Simulation summary

Compound & Space group & System & Functional & Remark & Result \\
\hline
Tm2NiAs2 & P63/mmc & - & r²SCAN & - & states at the Fermi level 0.21 per eV per atom \\
Sr$_6$PN$_2$F$_3$ & C2/m & - & r²SCAN & has imaginary modes; without LO-TO splitting & top optical phonon 381 cm⁻¹ \\
HfNi2Si3 & I4/mmm & - & r²SCAN & - & permittivity at 633 nm (ε1) 8.7; permittivity at 633 nm (ε2) 25 \\
In$_{12}$MgCa$_3$ & P4/mmm & neutral missing Ca atom (site 1 of 2), 32-atom cell, from the pure elements & r²SCAN-L & doubtful: it includes the strain energy of another functional's geometry & defect formation energy 1.69 eV \\
Pd$_5$Na$_3$F$_{12}$ & C2/m & - & r²SCAN & - & nearest neighbours (Pd–F) 1.97 Å; nearest neighbours (Na–F) 2.25 Å \\
AcTl$_3$Sb$_2$Te$_6$ & C2/m & - & r²SCAN+rVV10 & - & nearest neighbours (Sb–Te) 3.08 Å; nearest neighbours (Ac–Te) 3.29 Å; nearest neighbours (Tl–Te) 3.32 Å \\
PdSi/In$_2$AsP(110) Schottky junction & - & - & r²SCAN & - & interface energy 0.64 J/m² \\
HfBaAsPO$_8$ & Cm & +1.6% biaxial strain in the (100) plane & PET-OMat-S (machine-learned potential) & - & energy relative to the unstrained cell 3.419 meV/atom; mean in-plane stress, positive in tension 2.115 GPa \\
Pt$_5$Mo & C2/m & - & r²SCAN & - & volume 15.2 Å³ per atom \\
PbMg$_2$GePAs$_3$ & P1 & - & TASK & - & hole mass (harmonic mean over directions) 0.303 m_e \\
CuLaSe$_2$ & P2$_1$/c & conduction-band electrons & HSE06 + SOC & - & highest power factor over relaxation time (with a coefficient of at least 100 microvolt per K, 300 K) 2.9 ×10¹⁰ W/(m K² s); highest power factor over relaxation time (with a coefficient of at least 100 microvolt per K, 600 K) 11 ×10¹⁰ W/(m K² s) \\
InBa$_5$Ge$_2$ & I4/mcm & - & r²SCAN & - & net moment 0.10 μB per atom \\
CaF$_2$ (calcium fluoride) & Fm-3m & missing Ca atom next to O substituting for F & HSE06 & O_F–v_Ca can rearrange into a lower defect & binding energy (positive if they attract) (Fermi level at mid-gap) -0.28 eV \\
Cd2ZnF6 & P-3m1 & - & PET-MAD-S 1.6 (machine-learned potential) & - & lowest optical phonon at the zone centre (negative if imaginary) -162.4 cm⁻¹ \\
Sn$_4$RuNiCa$_2$ & Amm2 & - & r²SCAN & - & field gradient Vzz (Ni) 3.01 ×10²¹ V/m²; field gradient's asymmetry (Ni) 0.59; quadrupole coupling size (Ni) 11.8 MHz; highest NQR line (Ni) 6.23 MHz; field gradient Vzz (Ru) -3.92 ×10²¹ V/m²; field gradient's asymmetry (Ru) 0.89 \\
HgMgAg$_2$Cl$_6$ & R3 & - & r²SCAN & - & mean electron mass 0.43 electron masses \\